DFT results

Calculations on Ba$_2$Ca$_2$Sb$_2$O (space group I4/mmm) with r2SCAN+rVV10 yield a unit cell volume (Z = 2) of 420.8 Å³ and a volume per atom of 30.06 Å³.